Computed values

formula & space group & case & theory & remark & total magnetic moment per atom [μ_B/atom] & lab value \\
\hline
Ni2MnAl & P4/mmm & - & r²SCAN & - & 1.19 & - \\
Ga2TiO5 & Pnma & - & r²SCAN & - & 0.00 & - \\
alpha-NaAlH₄ & - & - & r2SCAN+rVV10 & - & 0.00 & - \\
Nb2 O12 Y5 & C2/m & - & r²SCAN & - & 0.00 & - \\
Co3Cu & I4/mmm & - & LDA & - & 1.22 & - \\
Ni2 Rh1 & Immm & - & r²SCAN & - & 0.87 & - \\
Fe3 Ga1 Ta2 & P6₃/mmc & - & r²SCAN & - & 0.00 & - \\
Al1 Ni1 Pd1 Pt1 & Pmmm & - & HSE06 & - & 0.23 & - \\
B6 Ba1 Eu6 H2 O26 Si3 & P6mm & - & r²SCAN & - & 0.82 & - \\
C15 YbCo₂ & - & biaxially strained by +3% in the (001) plane & HSE06 & - & 1.16 & - \\
Co3 Ni1 Sc4 & P4/mmm & - & r²SCAN & - & 0.17 & - \\
Co1 Pd3 & P4/mmm & +2% equibiaxial strain in (001), other strain components zero & r²SCAN & - & 0.77 & unstrained Co1 Pd3 (phase not stated): saturation moment per atom 0.85 μB (extrapolated to 0 K and infinite field, magnetic induction) \\
Li4 Te4 Th1 & P3̄m1 & - & r2SCAN+D4 & - & 0.00 & - \\
F4 Ir1 O1 & P1̄ & - & r²SCAN & - & 0.00 & - \\
Fe7 V6(101̄1) slab & R3̄m & 7.8 Å thick film & PBEsol & doubtful & 0.36 & - \\
FeB & Cmcm & +1.5% uniaxial strain along [010], other dimensions held & r2SCAN-L & - & 0.74 & unstrained FeB (Pnma): saturation moment per atom 0.56 μB (extrapolated to 0 K) \\
Bi4 Mg1 Se7 & P3̄m1 & - & r2SCAN+rVV10 & - & 0.00 & - \\
Sn1 Te4 Zr1 & Cmc2₁ & - & r²SCAN & - & 0.00 & - \\
Al5 S21 Y9 & R3 & - & HSE06 & - & 0.00 & - \\
ZrPdSn & F-43m & - & r²SCAN & - & 0.00 & - \\
B2 Co1 Nb2 & P4/mbm & - & r²SCAN & - & 0.41 & - \\
F48 Mo8 Sr1 Y7 & P1̄ & - & r2SCAN+U & the magnetic order is undecided & 0.17 & - \\
Fe5 Ga1 Ti6 & Immm & - & r²SCAN & - & 0.18 & - \\
Ba1 Cl6 V1 & R3̄ & - & GAM & - & 0.12 & - \\
Ag1 Cu2 La2 & Cmmm & - & LDA & - & 0.00 & - \\
Np1 O4 P1 & P2₁/c & - & r²SCAN & - & 0.00 & - \\
AgInVF6 & F-43m & - & PBEsol & - & 0.11 & - \\
Cd30 S10 Se22 Sn1 & Cm & - & r2SCAN+rVV10 & - & 0.00 & - \\
Sr2FeAsO6 & I4/m & spins alternating (001) planes & PBEsol & - & 0.00 & - \\
Fe7 Pd9 & I4/mmm & - & HSE06 & not the ground state & 0.26 & - \\
PbMnPuO5 & P-1 & - & r2SCAN+U & - & 0.88 & - \\
Ca2 Ga2 O5 & Pbcm & - & HSE06 & - & 0.00 & - \\